Computed values

formula	space group	method	result
Ba3Pd2Bi3	Cmcm	r²SCAN+rVV10	cell volume (32 atoms) 1004 Å³
tetragonal Mn2OS	I-42d	DFT (PBE)	cell volume V (Z = 4) 253.1 Å³
hexagonal chromium nitride (CrN)	P6_3/mmc	PET-OMat-S (machine-learned potential)	unit cell volume 64.76 Å³; number of formula units Z 4
hexagonal mercury sulfide (HgS)	P6_3/mmc	rev-vdW-DF2	volume of the unit cell 86.85 Å³; number of formula units Z 2; volume per atom 21.71 Å³